NaO14P4Ti2 (P1, triclinic) / r2SCAN+U / Curie-Weiss temperature θCW -0.37 K